Calculated properties

r²SCAN+rVV10 with HSE06 band edges predicts that a germanium vacancy (VGe) in Hg2GeSiAs4 [I-4] (in the growth that favours it most) has a defect formation energy ΔHD,q (q = +2, EF = EV) of 1.43 eV, a defect formation energy ΔHD,q (q = 0, EF = EV) of 1.19 eV, a defect formation energy ΔHD,q (q = -1, EF = EV) of 1.76 eV and a defect formation energy ΔHD,q (q = -2, EF = EV) of 2.37 eV.

r²SCAN with HSE06 band edges predicts that phosphorus substituting for sulfur (PS) in NaS2 [I-42d] (site 16e at 0.12 0.65 0.65, in the growth that favours it most) has a defect formation energy ΔHD,q (q = +1, EF = EV) of 1.59 eV, a defect formation energy ΔHD,q (q = 0, EF = EV) of 1.94 eV and a defect formation energy ΔHD,q (q = -1, EF = EV) of 3.58 eV.